Calculated properties

chalcopyrite CuGaTe2
functional: optB86b-vdW
cell volume V (16 atoms): 442.1 Å³
volume per atom: 27.63 Å³

AsIrS4 (#12)
functional: r2SCAN+rVV10
cell volume V: 230.8 Å³
number of atoms in the cell: 12

MoS8W3 (#44)
functional: rev-vdW-DF2
cell volume V (24 atoms): 430.8 Å³

Li2O4ScY (#13)
functional: DFT-r2SCAN
cell volume V (Z = 2): 181.8 Å³